DFT results

Compound & Space group & Case & Method & Remark & Energy relative to the P4/mmm order with 0% unlike pairs [meV/atom] \\
\hline
TaVIr$_2$ & P4/mmm & P4/mmm chemical order, 100% hetero-pairs & PBEsol & doubtful & -0.247 \\